Simulation summary

Pt2Nb (space group Fd-3m, no. 227)
functional: r²SCAN
volume of the unit cell (Z = 8): 396.3 Å³

Fe5SiB2 (space group I4/mcm, no. 140)
functional: r²SCAN
volume of the conventional unit cell: 315.8 Å³
number of atoms in the cell: 32

Nd4SrS5F4 (space group P4/nmm, no. 129)
functional: r²SCAN
unit cell volume: 541.0 Å³
number of atoms in the cell: 28

In2ScYN4 (space group I4/mmm, no. 139)
functional: DFT-LDA
unit cell volume (16 atoms): 198.1 Å³
volume per atom: 12.38 Å³

tricobalt tetrasulfide (Co3S4) (space group Fd-3m, no. 227)
functional: MACE-MPA-0 (machine-learned potential)
unit cell volume: 800.2 Å³
number of atoms in the cell: 56

quaternary Heusler SnNiCoMn
functional: GGA-PBE
cell volume (Z = 4): 220.0 Å³

Ga2InAs3 (space group Imm2, no. 44)
functional: PET-OMat-S (machine-learned potential)
volume of the conventional unit cell (Z = 2): 307.9 Å³

Au3TaTe4 (space group P-43m)
functional: r2SCAN+rVV10
volume of the unit cell (8 atoms): 239.7 Å³

FeBaSi4O10 (space group P4/ncc, no. 130)
functional: BEEF-vdW
unit cell volume (64 atoms): 953.0 Å³
volume per atom: 14.89 Å³

β-Mg3As2 (space group P-3m1)
functional: PET-OMat-S (machine-learned potential)
unit cell volume (5 atoms): 107.8 Å³
volume per atom: 21.56 Å³

InPt5Si (space group P4/mmm, no. 123)
functional: r²SCAN
unit-cell volume (Z = 1): 111.2 Å³

ZnAg2GeSe2S2 (space group C2, no. 5)
functional: HSE
unit-cell volume: 373.6 Å³
number of atoms in the cell: 16

La2NiZnC (space group P4/mmm)
functional: r²SCAN
cell volume V: 105.6 Å³
number of formula units Z: 1

fcc palladium
functional: GGA-PBEsol
unit cell volume: 58.09 Å³
number of atoms in the cell: 4

AlScGaN3 (space group I4mm)
functional: GGA-PBEsol
volume of the conventional unit cell: 116.8 Å³
number of atoms in the cell: 12

marcasite-type platinum dibismuthide
functional: r²SCAN
cell volume V: 161.2 Å³
number of atoms in the cell: 6
volume per atom: 26.86 Å³